Compound	Symmetry	Theory	Result
InBSH4	F-43m	PBEsol	unit cell volume (Z = 4) 271.5 Å³; volume per atom 9.698 Å³
V2N	P-3m1	PET-MAD-S 1.6 (machine-learned potential)	unit cell volume (Z = 1) 30.80 Å³
BaMg3O4	Pm-3m	rigid-ion Morse (force field)	unit cell volume (Z = 1) 106.5 Å³
CuZr2Mg	P4/mmm	r2SCAN	unit cell volume 80.20 Å³; number of formula units Z 1
RhCoY2	P4/mmm	r2SCAN	unit cell volume (Z = 1) 78.88 Å³; volume per atom 19.72 Å³
Al2FeNb6	P-62m	PET-OMat-S (machine-learned potential)	unit cell volume 153.9 Å³; number of formula units Z 1
CdMgO2	Cm	r2SCAN	unit cell volume 221.6 Å³; number of formula units Z 4; volume per atom 13.85 Å³
Y(OH)Se·H2O	Pmm2	r2SCAN+rVV10	unit cell volume 81.90 Å³; number of atoms in the cell 7